Computed values

MACE-MPA-0 (machine-learned potential) gives Pt$_{3}$Cu$_{2}$ (space group P4/m, #83) a c$_{44}$ of 86.16 GPa, a VRH Poisson's ratio of 0.352, a polycrystalline longitudinal sound velocity of 4.082 km/s, a transverse sound velocity v$_{t}$ of the polycrystalline aggregate of 1.952 km/s and a Debye temperature derived from elastic moduli of 269.6 K. r²SCAN predicts that MgPt$_{2}$P (space group Pnma, #62) has a wavelength at the reflectance minimum of 560 nm and a minimum reflectance of the dip of 40 %. AM05 gives BeZn$_{3}$S$_{3}$Se (space group R3m, #160) a mean atomic volume of 19 Å3/atom. GGA-PBEsol predicts that Y$_{2}$Au$_{3}$Al$_{4}$Sn (space group P-4m2, #115) has a DOS near E$_{F}$ (about ±0.4 eV) of 0.322 states/eV per atom. r²SCAN gives Pr$_{2}$Sc$_{3}$Si$_{4}$ (space group Pnma, #62) a total magnetization excluding 4f moments of 0.00 μB per formula unit. mBEEF predicts that Ca$_{2}$Ag$_{7}$AuP$_{4}$ (space group Pm, #6) (+2.4% biaxial (001) strain at constant perpendicular cell length) has a calculated electronic band gap of 0.0 eV. HSE06, on the structure from r2SCAN+rVV10 gives orthorhombic GeSe an electronic contribution to the relative permittivity at the HSE06 level of 12.27. r²SCAN gives MnCoRhSb (space group F-43m, #216) a DOS(E$_{F}$) of 0.19 per eV per atom.